monoclinic C5H4F2OS2 (C2/c, monoclinic) by r2SCAN+D3(BJ) => computed electronic band gap 3.58 eV
monoclinic BiScO4 (P2/c, monoclinic) by DD-RSH-CAM with spin-orbit coupling => computed electronic band gap 3.47 eV
tetragonal CdMn4S5 (I4/m, tetragonal) by r2SCAN => computed electronic band gap 1.72 eV
xenotime ErPO4 by r2SCAN0 (remark: 4f levels left out) => computed electronic band gap 9.39 eV
orthorhombic BaCaAl4Se4Te4 (C222, orthorhombic) by HSEsol => computed electronic band gap 2.80 eV
Fr3Br2Cl (P-3m1) by r2SCAN+rVV10 => computed electronic band gap 4.42 eV
trigonal Lu3C2 (P-3m1, trigonal), with the lattice vectors of Y3C2 by rev-vdW-DF2 => computed electronic band gap 0.00 eV
triclinic C16H12BrClO2S (P-1, triclinic) by HSE06 => computed electronic band gap 4.14 eV
tetragonal Y2SiCrO8 (I-4, tetragonal), 4 GPa by HSE06 => computed electronic band gap 2.02 eV
triclinic C30H16N4 (P-1, triclinic) by HSE06 => computed electronic band gap 1.05 eV
monoclinic Na(H2S)(SeH) (C2/m, monoclinic) by HSE06 => computed electronic band gap 4.06 eV
monoclinic K2Bi(CO3)(PO4) (P21/m, monoclinic) by HSE06 => computed electronic band gap 5.31 eV
Mg3Hg3S4Se2 (P3m1) by M11-L => computed electronic band gap 1.11 eV
Zn(VxRh1−x)2O4 (x = 0.75) (I41/a, tetragonal), statistically disordered mixed crystal by HSE06 => computed electronic band gap 2.83 eV
ZrTiSe2S2 (Pm), 1 + 1 superlattice by LDA => computed electronic band gap 0.00 eV
CaRuGe (P4/nmm) by HSE06 => computed electronic band gap 0.00 eV
LiFe5O8 (P4332) by r2SCAN+U => computed electronic band gap 2.13 eV; vs experimental value: Li0.5Fe2.5O4 (alloy, spinel): optical gap 2.4 eV (absorption edge, (111) epitaxial film on Al2O3 (0001))
tetragonal Zn4S2SeTe (I-42m, tetragonal) by vdW-DF-C09 => computed electronic band gap 1.35 eV
double perovskite Ca2InOsO6 by HSE06 => computed electronic band gap 2.36 eV
monoclinic Li4GdUO6 (C2, monoclinic) by HSE06 => computed electronic band gap 3.93 eV
Rb2Zn(SO4)2·6H2O (P21/c) by HSE06 => computed electronic band gap 6.85 eV
BaIr2BAs (I4mm), +3.6% shear strain between [110] and [001] by LDA => computed electronic band gap 0.00 eV
tetragonal Ba2Cu2TeSeF2 (P4mm, tetragonal) by HSE06 => computed electronic band gap 2.23 eV
cotunnite-type SrH2 by RPBE => computed electronic band gap 3.31 eV
monoclinic Pd8Si2S (C2/m, monoclinic) by r2SCAN => computed electronic band gap 0.00 eV
tetragonal CrPt2Cd (P4/mmm, tetragonal), [110] axis strained by +2.4%, remaining dimensions unchanged by HSE06 => computed electronic band gap 0.00 eV
rhombohedral Ra2NiPoO6 (R-3m, rhombohedral) by HSE06 => computed electronic band gap 1.91 eV
orthorhombic Sc3Pt (Cmcm, orthorhombic) by r2SCAN => computed electronic band gap 0.00 eV
monoclinic Ba5Nb5O14 (P2/m, monoclinic) by HSE06 => computed electronic band gap 0.00 eV
rhombohedral NiCdF6 (R-3, rhombohedral), uniaxially strained by +2% along [0001] by HSE06 => computed electronic band gap 3.85 eV
LiCuMnCl4 (Imma) by HSE06 => computed electronic band gap 3.80 eV
orthorhombic SrFe5As3 (Cmcm, orthorhombic) by r2SCAN => computed electronic band gap 0.00 eV